DFT results

Crystal; Symmetry; Method; Remark; Result
Mo2NbTa2; C2/m; r2SCAN; -; "mean Bader charge (Ta) 0.31 e; mean Bader charge (Nb) 0.44 e; mean Bader charge (Mo) -0.53 e"
Al3Ni5; Cmmm; r2SCAN; -; "elastic constant (C44) 106 GPa; elastic constant (C55) 117 GPa; elastic constant (C66) 144 GPa"
Sn2Pb3CdSe4Te2; C2; PET-OMat-S (machine-learned potential); -; highest zone-centre vibration of the computed cell 132.7 cm⁻¹
Zn2Sc2O5; R3m; r2SCAN; -; "switching barrier upper bound 153 meV/atom; polar well depth upper bound 147 meV/atom; non-polar reference's energy above the crystal 147 meV/atom"
Cu5Sr2F14; C2/c; r2SCAN; -; elastic constant (C46) 4.5 GPa
Cr2In3Br9; P3m1; r²SCAN+U+rVV10; -; "energy above hull 37 meV/atom; density 4.74 g/cm³"
PtRu; P4/mmm; r2SCAN; without LO-TO splitting; top optical phonon 205 cm⁻¹
CoFeZrSi2; I-4m2; r2SCAN; -; "mean Bader basin volume (Zr) 13.5 Å³; mean Bader basin volume (Fe) 13.0 Å³; mean Bader basin volume (Co) 13.2 Å³; mean Bader basin volume (Si) 13.7 Å³"